Calculated properties

formula  space group  functional  remark  result
Zr<sub>3</sub>HfCN<sub>3</sub>  P4/mmm  r2SCAN  -  cell volume 97.39 Å³; number of formula units Z 1; volume per atom 12.17 Å³
Al<sub>5</sub>B<sub>2</sub>N<sub>5</sub>P<sub>2</sub>  R3m  rev-vdW-DF2  -  volume of the conventional unit cell (hexagonal axes) 440.7 Å³; number of atoms in the cell 42
moganite (SiO2)  C2/c  non-SCC DFTB (tight binding)  -  unit-cell volume (Z = 12) 451.7 Å³; volume per atom 12.55 Å³
GdOF  P4/nmm  PBEsol  -  unit cell volume (6 atoms) 72.05 Å³
UCuC<sub>2</sub>  P4/nmm  r2SCAN  doubtful  volume of the conventional unit cell 92.51 Å³; number of formula units Z 2
LiFe<sub>3</sub>Cl<sub>9</sub>  Cc  r²SCAN+U+rVV10  -  unit cell volume (Z = 4) 1438 Å³
MgPt2Al  P4/mmm  LDA  -  cell volume 58.22 Å³; number of atoms in the cell 4
double perovskite La<sub>2</sub>MgSnO<sub>6</sub>  -  HSE06  -  unit cell volume (20 atoms) 258.8 Å³; volume per atom 12.94 Å³